Task: estimate the DFT-HSE06 result for Ba2CeZnSe5 (space group Cmc21).
Answer: calculated band gap 1.46 eV